Calculated properties

Cu2Au2Zn7 (C2/m) / DFT-r2SCAN / 400–700 nm absorption cross section per volume of a sphere in water in the small-particle limit 12 μm²/μm³ / 700–1350 nm absorption cross section per volume of a sphere in water in the small-particle limit 3.6 μm²/μm³
Ca2RhB (R3m) / r2SCAN+rVV10 / 400–700 nm absorption cross section per volume of a sphere in water in the small-particle limit 30 μm²/μm³ / 700–1350 nm absorption cross section per volume of a sphere in water in the small-particle limit 8.3 μm²/μm³
intermetallic La2Ag6Ga3 (P-62m) / DFT-r2SCAN / 400–700 nm absorption cross section per volume of a sphere in water in the small-particle limit 24 μm²/μm³ / 700–1350 nm absorption cross section per volume of a sphere in water in the small-particle limit 4.2 μm²/μm³
CaGa4 (I4/mmm) / DFT-r2SCAN / 400–700 nm absorption cross section per volume of a sphere in water in the small-particle limit 9.0 μm²/μm³ / 700–1350 nm absorption cross section per volume of a sphere in water in the small-particle limit 4.4 μm²/μm³
Rb2Sc2Bi2S (rubidium scandium bismuth sulfide) (I4/mmm) / r2SCAN+rVV10 / 400–700 nm absorption cross section per volume of a sphere in water in the small-particle limit 15 μm²/μm³ / 700–1350 nm absorption cross section per volume of a sphere in water in the small-particle limit 4.2 μm²/μm³
intermetallic Sc2Ni3Ga (P63/mmc) / DFT-r2SCAN / 400–700 nm absorption cross section per volume of a sphere in water in the small-particle limit 17 μm²/μm³ / 700–1350 nm absorption cross section per volume of a sphere in water in the small-particle limit 4.2 μm²/μm³
intermetallic CaLaCuAu (F-43m) / DFT-r2SCAN / 400–700 nm absorption cross section per volume of a sphere in water in the small-particle limit 29 μm²/μm³ / 700–1350 nm absorption cross section per volume of a sphere in water in the small-particle limit 9.0 μm²/μm³
intermetallic La2MgCo (P4/mmm) / DFT-r2SCAN / 400–700 nm absorption cross section per volume of a sphere in water in the small-particle limit 16 μm²/μm³ / 700–1350 nm absorption cross section per volume of a sphere in water in the small-particle limit 6.0 μm²/μm³
Ta5WAs2 (tantalum tungsten arsenide) (Immm) / DFT-r2SCAN / 400–700 nm absorption cross section per volume of a sphere in water in the small-particle limit 12 μm²/μm³ / 700–1350 nm absorption cross section per volume of a sphere in water in the small-particle limit 4.2 μm²/μm³
Co4Rh3 (I4/mmm) / DFT-r2SCAN / 400–700 nm absorption cross section per volume of a sphere in water in the small-particle limit 11 μm²/μm³ / 700–1350 nm absorption cross section per volume of a sphere in water in the small-particle limit 2.8 μm²/μm³
intermetallic RhCu2Zn6 (C2/m) / DFT-r2SCAN / 400–700 nm absorption cross section per volume of a sphere in water in the small-particle limit 15 μm²/μm³ / 700–1350 nm absorption cross section per volume of a sphere in water in the small-particle limit 3.9 μm²/μm³
Ti4C2PS (P-6m2) / DFT-r2SCAN / 400–700 nm absorption cross section per volume of a sphere in water in the small-particle limit 15 μm²/μm³ / 700–1350 nm absorption cross section per volume of a sphere in water in the small-particle limit 6.0 μm²/μm³
Bi3Se4 (bismuth selenide) (Cmmm) / r2SCAN+rVV10 / 400–700 nm absorption cross section per volume of a sphere in water in the small-particle limit 9.7 μm²/μm³ / 700–1350 nm absorption cross section per volume of a sphere in water in the small-particle limit 8.2 μm²/μm³
Zr2SiSb3 (P-4m2) / DFT-r2SCAN / 400–700 nm absorption cross section per volume of a sphere in water in the small-particle limit 9.0 μm²/μm³ / 700–1350 nm absorption cross section per volume of a sphere in water in the small-particle limit 4.0 μm²/μm³
SrMgCu (C2/m) / DFT-r2SCAN / 400–700 nm absorption cross section per volume of a sphere in water in the small-particle limit 34 μm²/μm³ / 700–1350 nm absorption cross section per volume of a sphere in water in the small-particle limit 5.4 μm²/μm³
intermetallic BaInAl (C2/m) / DFT-r2SCAN / 400–700 nm absorption cross section per volume of a sphere in water in the small-particle limit 11 μm²/μm³ / 700–1350 nm absorption cross section per volume of a sphere in water in the small-particle limit 3.4 μm²/μm³
IrGe (iridium germanide) (P63/mmc) / DFT-r2SCAN / 400–700 nm absorption cross section per volume of a sphere in water in the small-particle limit 20 μm²/μm³ / 700–1350 nm absorption cross section per volume of a sphere in water in the small-particle limit 5.6 μm²/μm³
intermetallic La4CuIn12 (Im-3m) / DFT-r2SCAN / 400–700 nm absorption cross section per volume of a sphere in water in the small-particle limit 17 μm²/μm³ / 700–1350 nm absorption cross section per volume of a sphere in water in the small-particle limit 3.2 μm²/μm³
Ti2CuSi2 (C2/m) / DFT-r2SCAN / 400–700 nm absorption cross section per volume of a sphere in water in the small-particle limit 14 μm²/μm³ / 700–1350 nm absorption cross section per volume of a sphere in water in the small-particle limit 5.3 μm²/μm³
La6Sn3N2 (lanthanum tin nitride) (I4/mmm) / DFT-r2SCAN / 400–700 nm absorption cross section per volume of a sphere in water in the small-particle limit 14 μm²/μm³ / 700–1350 nm absorption cross section per volume of a sphere in water in the small-particle limit 5.9 μm²/μm³
intermetallic Mg2Pd3Au4 (C2/m) / DFT-r2SCAN / 400–700 nm absorption cross section per volume of a sphere in water in the small-particle limit 23 μm²/μm³ / 700–1350 nm absorption cross section per volume of a sphere in water in the small-particle limit 5.1 μm²/μm³
Ti6RhAs2 (titanium rhodium arsenide) (P-62m) / DFT-r2SCAN / 400–700 nm absorption cross section per volume of a sphere in water in the small-particle limit 14 μm²/μm³ / 700–1350 nm absorption cross section per volume of a sphere in water in the small-particle limit 3.9 μm²/μm³
Zr4RhSi (P4/mcc) / DFT-r2SCAN / 400–700 nm absorption cross section per volume of a sphere in water in the small-particle limit 15 μm²/μm³ / 700–1350 nm absorption cross section per volume of a sphere in water in the small-particle limit 4.4 μm²/μm³
YScCu2Si2 (yttrium scandium copper silicide) (P-3m1) / DFT-r2SCAN / 400–700 nm absorption cross section per volume of a sphere in water in the small-particle limit 21 μm²/μm³ / 700–1350 nm absorption cross section per volume of a sphere in water in the small-particle limit 4.9 μm²/μm³